Simulation summary

Calculations on Zr_i in cubic ZrBaO3 with r2SCAN with HSE06 band edges (remark: further charges may be stable) yield a ZPL (h⁺ capture at q = +3) of 3.82 eV, an E_rel (h⁺ capture at q = +3) of 1.06 eV, a mean phonon energy ħω for hole capture at q = +3 of 63 meV, a S (Huang–Rhys, lower bound) for h⁺ capture at q = +3 of 16.7, a classical barrier for nonradiative hole capture in charge state +3 of 1.81 eV and a photoluminescence peak energy for radiative recombination of a valence-band hole with the defect in charge state +3 of 2.76 eV.

Calculations on Mn4Ta3Hf (#123) with DFT (r2SCAN) yield a reflectance at 450 nm of 59 %, a reflectance at 550 nm of 57 %, a reflectance at 633 nm of 57 % and a reflectance at 650 nm of 56 %.

Calculations on PdIr2CoY2 (#12) with DFT (PBEsol) (remark: not the ground state) yield a net magnetization of 0.2 μ_B/atom.

With r2SCAN+rVV10, we obtain for Rb3PCl6 (P21/c) a V_zz(P) of 0.32 ×10²¹ V/m² and a phosphorus electric field gradient (EFG) asymmetry parameter of 0.17.

With DFT (r2SCAN), we obtain for Zr5Ge3N(0001) (#193) (top layer 2 Zr (out of Zr2N), then Zr3Ge3) a WF of 2.7 eV.

Calculations on Zn4Co (#87) with DFT (r2SCAN) yield a cell volume per atom of 13 Å3/atom.

Calculations on CuAlSiO4 (I-4) with DFT (r2SCAN) yield a harmonic mean of the directional hole effective masses of 8.748 m0, an arithmetic mean of the Voigt and Reuss shear moduli of 35.97 GPa, an isotropic Young's modulus in the Voigt–Reuss–Hill (VRH) scheme of 96.05 GPa, an elastic stiffness c11 of 120.7 GPa and an elastic stiffness c12 of 70.01 GPa.

Calculations on Sn4In3MgSr2 (#115) with DFT (r2SCAN) yield a formation energy from the elements of -0.3 eV/atom.

With r2SCAN+rVV10, we obtain for SrBr2 (#62) (at 300 K) a κ_lat of 1.6 W/mK, an isotope-pure lattice thermal conductivity (LTC) of 1.6 W/mK, a κ_L at 100 nm grain size of 1.2 W/mK, a phonon thermal diffusivity of 1.3 mm²/s, a constant-volume heat capacity of 1.19 MJ/(m³ K) and a C_v-weighted anharmonic phonon linewidth as % of frequency of 2.7.

With DFT (r2SCAN), we obtain for Ga3Cu2Sc3 (#63) a 44 component of the elastic stiffness tensor in Voigt notation of 61.7 GPa, a 55 component of the elastic stiffness tensor in Voigt notation of 68.9 GPa and a 66 component of the elastic stiffness tensor in Voigt notation of 59.4 GPa.

Calculations on InZnPdTi (#216) with DFT (r2SCAN) yield a Ti 3d contribution to N(E_F) in states per eV per Ti atom of 1.25, a Pd 4d contribution to N(E_F) in states per eV per Pd atom of 0.22, a Zn 3d contribution to N(E_F) in states per eV per Zn atom of 0.008, an In 5s contribution to N(E_F) in states per eV per In atom of 0.021 and an In 5p contribution to N(E_F) in states per eV per In atom of 0.19.

Calculations on Hf6Co5Cu (Immm) with r2SCAN+SOC yield a MAE density of 0.14 MJ/m³, a magneto-crystalline anisotropy energy E_MCA of 0.034 meV per magnetic atom, an anisotropy field B_a of 1.4 T, a magnetic hardness parameter κ of 1.65, an upper bound on (BH)_max of 13 kJ/m³ and a spin magnetization of 0.26 T.